r²SCAN predicts that CrIr3 (space group Pm-3m) has a θD^el of 463.3 K.

r²SCAN gives RhAlCu2 (space group Pmm2) a θD^el of 421.7 K.